## MgAs₂O₆ (No. 15)
r²SCAN results
depth of the self-trapped hole's level: 2.17 eV
hole self-trapping energy: 0.90 eV
depth of the level of a hole self-trapped on O: 2.17 eV